{"compound": "Ba4MnP4", "space_group": "P4_2/nmc, No. 137", "method": "r²SCAN+rVV10", "energy of formation [eV per atom]": -1.09}
{"compound": "CaNi4Zn", "space_group": "P-6m2, No. 187", "method": "r²SCAN", "energy of formation [eV per atom]": -0.17}